Within r2SCAN shifted to the HSE06 gap, Mg2ScNbN4 (P2/m) is found to have a long-wavelength refractive index of 2.90, an electronic part of the relative permittivity (εel) of 8.41, a 589 nm refractive index of 3.24, a double refraction at long wavelengths of 0.320, a Δn at 589 nm of 0.432 and a direct absorption edge (α = 1 μm⁻¹) of 1.62 eV.

Cu3Sb (P63/mmc) was studied in r2SCAN, where its average volume per atom equals 15 A^3/atom.

Within HSE06 + SOC, holes in MgBe2S3 (Cc) is found to have a thermoelectric power at 300 K and a carrier density of 1e+18 cm⁻³ of 552 uV/K, a thermoelectric power at 300 K and a carrier density of 1e+19 cm⁻³ of 358 uV/K, a thermoelectric power at 300 K and a carrier density of 1e+20 cm⁻³ of 190 uV/K and a thermoelectric power at 300 K and a carrier density of 1e+21 cm⁻³ of 82 uV/K.

La2RhPt3Al4 (P-4m2) was studied in r2SCAN, where its intensity reflection coefficient at 450 nm equals 49 %, its intensity reflection coefficient at 550 nm equals 53 %, its intensity reflection coefficient at 633 nm equals 56 % and its intensity reflection coefficient at 650 nm equals 57 %.

Mo2Cr3B2 (C2/m) was studied in r2SCAN, where its formation energy from the elements equals -0.2 eV/atom.

Within LDA, a (11-20) slab of CsZnInCl6 (P312) (12.9 Å slab) is found to have a VBM depth below vacuum of 7.5 eV.

BeSiAsP (Cc) was studied in r2SCAN, where its electronic part of the relative permittivity (εel) equals 9.19, its ionic dielectric constant ε_ion equals 1.08, its n equals 3.03, its optical anisotropy Δn equals 0.048, its electronic zero-frequency reflectivity R(0) equals 0.254 and its electronic part of the polarisability (αel) equals 12.4 Å³ per formula unit.

The N_{C}–N_{C} pair in cubic diamond (C) was studied in HSE06, where its complex binding energy for N_{C}[0] + N_{C}[+1] -> (N_{C}-N_{C})[+1] (energy released on pairing) equals 1.76 eV and its complex binding energy for N_{C}[0] + N_{C}[0] -> (N_{C}-N_{C})[0] (energy released on pairing) equals 3.97 eV.

Within r2SCAN, MgCuIn (P-62m) is found to have a minimum copper–indium bond distance d_min of 2.71 Å and a minimum magnesium–copper bond distance d_min of 2.88 Å.

TaGeAs (I4mm) was studied in LDA, where its Debye temperature from elastic constants equals 409.9 K.

C6H9ClN2 (P-1) was studied in r2SCAN+rVV10 shifted to the HSE06 gap, where its long-wavelength refractive index equals 1.70, its electronic part of the relative permittivity (εel) equals 2.89, its 589 nm refractive index equals 1.73, its double refraction at long wavelengths equals 0.215, its Δn at 589 nm equals 0.240 and its Abbe number (νd) equals 33.

Within r2SCAN+rVV10, Cs3K3Te4Se2 (P-62m) is found to have a Vzz at the Cs nucleus of 1.50 ×10²¹ V/m², a ηQ(Cs) of 0.50, a magnitude of the Cs quadrupole coupling constant of 0.124 MHz, a highest nuclear quadrupole resonance frequency of cesium of 0.026 MHz, a Vzz at the K nucleus of -0.44 ×10²¹ V/m² and a ηQ(K) of 0.21.

the tetragonal Ba3SiO5 (112)/SiC (110) [F-43m] interface was studied in r2SCAN+rVV10 with HSE06 band edges, where its valence band offset of the film with respect to the substrate equals -0.0598 eV and its conduction band offset of the film with respect to the substrate equals 2.66 eV.

Within r2SCAN, zinc-blende ZnS (F-43m) is found to have a ρ of 4.13 g/cc, an energy relative to competing phases of -599 meV per atom and a cohesive energy per atom of 3.19 eV/atom. Measurements on it find a density of 4.102 g/cm³ (zincblende, 298 K, given as specific gravity) and a cohesive energy of 3.11 eV per atom (zincblende).

MgAl3Ge3 (R-3) was studied in r2SCAN, where its average interband contribution to Im(ε) in the 800–2500 nm range equals 12.

A (11-23) slab of TmMg3Au2 (P-62m) was studied in r2SCAN, where its E_surf equals 1.1 J/m^2.

PrPdZn (P-62m) was studied in r2SCAN, where its root-mean-square displacement of Pr along one axis at 298 K equals 0.097 Å, its root-mean-square displacement of Pd along one axis at 298 K equals 0.109 Å and its root-mean-square displacement of Zn along one axis at 298 K equals 0.119 Å.

LaScOS2 (P4/nmm) (same cell size and shape as LaScOSe2) was studied in r2SCAN, where its calculated band-gap energy equals 0.9 eV.

Ba2UOsO8 (P-1) was studied in r2SCAN, where its energy above hull (E_hull) equals 67 meV per atom, its cohesive energy per atom equals 5.98 eV/atom, its ρ equals 6.32 g/cc and its formation energy per atom including spin-orbit coupling equals -2.634 eV/atom.

Within vdW-DF3-opt2, a (001) film of La4GeSb (about 9 Å thick (on the ordered crystal's own axes)) is found to have an electronic density of states near the Fermi level (within about 0.2 eV) of 1.456 states/eV per atom.

Ba5PtSb2 (Pnma) was studied in r2SCAN+rVV10, where its saturation magnetic polarisation Js equals 0.010 T and its spin polarization at EF equals -10 %.

Hf3S4Te2 (C2/m) (biaxial ε∥ = -1%, (100) plane) was studied in rVV10, where its frequency of the lowest Γ-point optical mode (negative values denote imaginary frequencies) equals 47.92 cm⁻¹.

Hf4ZnGa10Al (P4mm) was studied in r2SCAN, where its intensity reflection coefficient at 450 nm equals 61 %, its intensity reflection coefficient at 550 nm equals 60 %, its intensity reflection coefficient at 633 nm equals 59 % and its intensity reflection coefficient at 650 nm equals 59 %.

Zr6SiP2 (P-62m) was studied in PBEsol, where its formation energy from the elements equals -1.0 eV/atom.